compound & space group & system & functional & Ir isomer shift relative to Ir metal [mm/s] \\
\hline
Zr2IrGe & P21/m & 193Ir Mössbauer spectrum & DFT (r2SCAN) & 2.11 \\